- ZnHgSe2 (space group P-4m2, no. 115): r²SCAN cell volume V 103.9 Å³, number of formula units Z 1, volume per atom 25.97 Å³
- TaMoAs4 (space group P2/m): HSE06 cell volume V (12 atoms) 206.2 Å³, volume per atom 17.18 Å³
- As (space group Cmce, no. 64): LDA cell volume V (8 atoms) 171.5 Å³, volume per atom 21.43 Å³
- TmAgTe2 (space group P-3m1, no. 164): r²SCAN+rVV10 cell volume V (4 atoms) 110.6 Å³
- Cu3TaSe3Te (space group R3m, no. 160): r²SCAN cell volume V (hexagonal axes) 568.1 Å³, number of atoms in the cell 24, volume per atom 23.67 Å³
- ZrTi2C (space group C2/m, no. 12): PET-MAD-S 1.6 (machine-learned potential) cell volume V (8 atoms) 125.1 Å³
- Li4AuN (space group R-3m, no. 166): r²SCAN+rVV10 cell volume V (hexagonal axes, 18 atoms) 234.2 Å³
- PtSe2Br2 (space group C2/m, no. 12): r²SCAN+rVV10 cell volume V 246.9 Å³, number of formula units Z 2
- Sc6PdGa3 (space group P21/m): r²SCAN cell volume V (20 atoms) 392.6 Å³
- HfSiO4 (space group P21/c, no. 14): PBEsol cell volume V 120.6 Å³, number of formula units Z 2, volume per atom 10.05 Å³
- HfNbSnB (space group P63mc, no. 186): PBE cell volume V (Z = 2) 140.4 Å³
- AgAlGeS4 (space group I-4, no. 82): r²SCAN cell volume V (14 atoms) 316.9 Å³